With DFT (r2SCAN), we obtain for AlAu3Sc (No. 12) a calculated band gap of 0.00 eV.